{"compound": "CsCl-type InRh", "space_group": "Pm3̄m", "method": "PET-OMat-S (machine-learned potential)", "volume of the conventional unit cell (2 atoms) [Å³]": 33.94, "volume per atom [Å³]": 16.97}